Computed values

- MgFeSi2N4 (P21), (10-1) surface, slab: large: the study of adsorption in HSE06+D4 (starting from r2SCAN's structures) CO adsorption energy (HSE06+D4) -0.84 eV